ZnS2 (Pa-3); DFT (PBEsol); V/N 17 A^3/atom
scandium tin oxide (Sc2SnO2) (No. 139); DFT (r2SCAN); V/N 17 A^3/atom
FeNi2 (Immm); DFT (r2SCAN); V/N 11 A^3/atom
1T-hafnium disulphide (No. 164), under uniaxial strain of +2% in the [1-100] direction; MACE-MPA-0+D3(BJ) (machine-learned potential); V/N 22 A^3/atom
Y2LuAlS6 (R3); optB88-vdW; V/N 22 A^3/atom
Hf-Rh-Cu compound Hf2RhCu3 (No. 99), at 8 GPa; vdW-DF3-opt1; V/N 14 A^3/atom
C30H38N6O2 (No. 2); r2SCAN+rVV10; V/N 9 A^3/atom
strontium manganese ruthenium oxide (Sr3Mn2RuO9) (No. 164); r2SCAN+U; V/N 12 A^3/atom
CdIn2Se4 (cadmium indium selenide) (No. 97); DFT (r2SCAN); V/N 27 A^3/atom
vanadium zirconium niobium oxide (VZr2NbO8) (No. 35); DFT (PBEsol); V/N 12 A^3/atom
IrCuZn (P3m1); DFT (r2SCAN); V/N 13 A^3/atom
YNi2Zn3 (P6/mmm); SevenNet-l3i5 (machine-learned potential); V/N 16 A^3/atom
Sr-Mg-Ag compound Sr2Mg15Ag2 (No. 166); DFT (r2SCAN); V/N 25 A^3/atom
Ag-Cu-Co-Sn compound Ag2Cu3CoSn2 (No. 6), at 4 GPa; DFT (r2SCAN); V/N 15 A^3/atom
In2Au4SbBi (No. 66); PET-MAD-S 1.6 (machine-learned potential); V/N 24 A^3/atom
ErI3 (erbium(III) iodide) (No. 12); r2SCAN+rVV10; V/N 42 A^3/atom